Simulation summary

NiSn (P6$_3$/mmc) | r2SCAN, quasi-harmonic to first order, at constant pressure, with the electrons' part, if any | constant-pressure heat capacity C$_p$ at 300 K computed with the r2SCAN functional 49.0 J/(mol K)
Ge2SiO6 (Ibam) | r2SCAN, quasi-harmonic to first order, at constant pressure, with the electrons' part, if any | constant-pressure heat capacity C$_p$ at 300 K computed with the r2SCAN functional 148.5 J/(mol K)
MgAu$_3$Al$_5$ (Imm2) | r2SCAN, quasi-harmonic to first order, at constant pressure, with the electrons' part, if any | constant-pressure heat capacity C$_p$ at 300 K computed with the r2SCAN functional 212.4 J/(mol K)
MnCoAs (F$\bar{4}$3m) | r2SCAN, quasi-harmonic to first order, at constant pressure, with the electrons' part, if any | constant-pressure heat capacity C$_p$ at 300 K computed with the r2SCAN functional 71.7 J/(mol K)
Nb$_{10}$C$_7$ (C2/m) | r2SCAN, quasi-harmonic to first order, at constant pressure, with the electrons' part, if any | constant-pressure heat capacity C$_p$ at 300 K computed with the r2SCAN functional 330 J/(mol K)
B21O24N5 (R32) | r2SCAN, quasi-harmonic to first order, at constant pressure, with the electrons' part, if any (remark: relaxed again to a c axis 10% shorter than its try's) | constant-pressure heat capacity C$_p$ at 300 K computed with the r2SCAN functional 590 J/(mol K)
cesium telluride (Cs$_2$Te) (Fm$\bar{3}$m) | r2SCAN+rVV10, quasi-harmonic to first order, at constant pressure, with the electrons' part, if any | constant-pressure heat capacity C$_p$ at 300 K computed with the r2SCAN functional 76.2 J/(mol K)
Cu13Al3 (P4/mmm) | r2SCAN, quasi-harmonic to first order, at constant pressure, with the electrons' part, if any | constant-pressure heat capacity C$_p$ at 300 K computed with the r2SCAN functional 386 J/(mol K)
Y3GaO6 (Cmc21) | r2SCAN, quasi-harmonic to first order, at constant pressure, with the electrons' part, if any | constant-pressure heat capacity C$_p$ at 300 K computed with the r2SCAN functional 199 J/(mol K)
calcium fluoride (CaF$_2$) (Fm$\bar{3}$m) | r2SCAN, quasi-harmonic to first order, at constant pressure, with the electrons' part, if any | constant-pressure heat capacity C$_p$ at 300 K computed with the r2SCAN functional 67.5 J/(mol K); vs experiment: heat capacity 69.3 J/(mol K) (313 K)
Ba$_6$Mg$_{23}$Si (Fm$\bar{3}$m) | r2SCAN, quasi-harmonic to first order, at constant pressure, with the electrons' part, if any | constant-pressure heat capacity C$_p$ at 300 K computed with the r2SCAN functional 747 J/(mol K)
V$_2$WMo (Fm$\bar{3}$m) | r2SCAN, quasi-harmonic to first order, at constant pressure, with the electrons' part, if any | constant-pressure heat capacity C$_p$ at 300 K computed with the r2SCAN functional 94.4 J/(mol K)
ZrSn$_3$O$_8$ (Pmmm) | r2SCAN, quasi-harmonic to first order, at constant pressure, with the electrons' part, if any | constant-pressure heat capacity C$_p$ at 300 K computed with the r2SCAN functional 226 J/(mol K)
fluorite-type cobalt disilicide (CoSi2) | r2SCAN, quasi-harmonic to first order, at constant pressure, with the electrons' part, if any | constant-pressure heat capacity C$_p$ at 300 K computed with the r2SCAN functional 64.8 J/(mol K); vs experiment: heat capacity 65.47 J/(mol K) (298.15 K)
Sc$_3$Al$_5$O$_{12}$ (Ia$\bar{3}$d) | r2SCAN, quasi-harmonic to first order, at constant pressure, with the electrons' part, if any | constant-pressure heat capacity C$_p$ at 300 K computed with the r2SCAN functional 346 J/(mol K)
C15 CaNi$_2$ (Fd$\bar{3}$m) | r2SCAN, quasi-harmonic to first order, at constant pressure, with the electrons' part, if any | constant-pressure heat capacity C$_p$ at 300 K computed with the r2SCAN functional 73.8 J/(mol K)
NbMnPd$_6$ (P4/mmm) | r2SCAN, quasi-harmonic to first order, at constant pressure, with the electrons' part, if any | constant-pressure heat capacity C$_p$ at 300 K computed with the r2SCAN functional 196.8 J/(mol K)
Cs$_4$PbCl$_6$ (R$\bar{3}$c) | r2SCAN+rVV10, quasi-harmonic to first order, at constant pressure, with the electrons' part, if any | constant-pressure heat capacity C$_p$ at 300 K computed with the r2SCAN functional 282 J/(mol K)
SrPrCoO$_4$ (I4mm) | r2SCAN, quasi-harmonic to first order, at constant pressure, with the electrons' part, if any | constant-pressure heat capacity C$_p$ at 300 K computed with the r2SCAN functional 144.2 J/(mol K)
B1 scandium antimonide (ScSb) | r2SCAN+rVV10, quasi-harmonic to first order, at constant pressure, with the electrons' part, if any | constant-pressure heat capacity C$_p$ at 300 K computed with the r2SCAN functional 48.2 J/(mol K)
Ti$_2$CoCu (Fm$\bar{3}$m) | r2SCAN, quasi-harmonic to first order, at constant pressure, with the electrons' part, if any | constant-pressure heat capacity C$_p$ at 300 K computed with the r2SCAN functional 96.0 J/(mol K)
CaBiO$_2$Cl (I4mm) | r2SCAN+rVV10, quasi-harmonic to first order, at constant pressure, with the electrons' part, if any | constant-pressure heat capacity C$_p$ at 300 K computed with the r2SCAN functional 109.5 J/(mol K)
WOsBe (Ima2) | r2SCAN, quasi-harmonic to first order, at constant pressure, with the electrons' part, if any | constant-pressure heat capacity C$_p$ at 300 K computed with the r2SCAN functional 62.7 J/(mol K)